Calculated properties

formula, space group, system, method, remark, result
ScVO4, P2/c, at 12 GPa, r2SCAN+D3(BJ), -, mean clamped-ion dielectric constant 6.181; static refractive index n(0) averaged over directions 2.486
La6ScSe8, "Fm-3m, #225", -, r2SCAN+rVV10, -, optical reflectivity R at 450 nm 12 %; optical reflectivity R at 550 nm 15 %; optical reflectivity R at 633 nm 12 %; optical reflectivity R at 650 nm 11 %
ordered GeS0.4Se0.8Te0.8, "P3m1, #156", -, r2SCAN+D3(BJ), -, mass density 5.735 g/cc; mean distance to the closest neighbouring atom 2.612 angstrom; cell parameter a 3.632 angstrom; lattice constant c 31.76 angstrom; ⟨d⟩ from the Ge site to its 6 NNs 2.636 angstrom
BaMg2(AsO4)2, "R-3, #148", -, DFT (r2SCAN), -, electron effective mass m* 0.46 mₑ
Sc5Tc2O12, "C2/m, #12", -, r2SCAN shifted to the HSE06 gap, -, refractive index along the b axis at 589 nm 2.40; refractive index along the c axis at 589 nm 2.14; n(589 nm) for E ⊥ bc 2.53
CaTa2O(P4O13)(P2O7), "C2/m, #12", -, DFT (r2SCAN), -, electric field gradient V_zz at Ca 1.97 ×10²¹ V/m²; Ca quadrupolar asymmetry parameter η_Q 0.49; Ca quadrupolar coupling constant C_Q (absolute value) 1.94 MHz; highest zero-field quadrupole resonance frequency of the Ca nuclei 0.405 MHz
β-Si3N4, -, vacancy–oxygen complex (V_N–O_N), PBE0, the host may rearrange around O_N–v_N(-3); the host may rearrange around O_N(-1), "E_b ((O_N-V_N)^{-3} formed from O_N^{-1} + V_N^{-2}, > 0 is attractive) 1.01 eV"
La2InAl5, Amm2, -, DFT (r2SCAN), -, stiffness matrix element C11 148 GPa; stiffness matrix element C12 37.1 GPa; stiffness matrix element C13 37.4 GPa; stiffness matrix element C22 102 GPa; stiffness matrix element C23 41.0 GPa; stiffness matrix element C33 96.9 GPa
Ti2TaAl, "P4/mmm, #123", -, DFT (LDA), doubtful: it includes the strain energy of another functional's geometry, enthalpy of formation -0.21 eV per atom
CuPdCl4, "C2/m, #12", -, r2SCAN+U+rVV10, -, electric field gradient V_zz at Cu -9.87 ×10²¹ V/m²; Cu quadrupolar asymmetry parameter η_Q 0.08; Cu quadrupolar coupling constant C_Q (absolute value) 52.5 MHz; highest zero-field quadrupole resonance frequency of the Cu nuclei 26.3 MHz
Y2NiTiO6, "P21/c, #14", -, r2SCAN+U, -, theoretical dE_g^dir/d ln V 2.27 eV; logarithmic volume derivative of the magnetic moment 0.02; modulus of hydrostatic compression 189 GPa
La6Ge2PS3, "C2/m, #12", -, r2SCAN+rVV10, -, G 42.9 GPa; Young's modulus of elasticity 107 GPa; Poisson ratio 0.25; mass density 5.53 g/cc; modulus of hydrostatic compression 72.2 GPa; A_U 0.97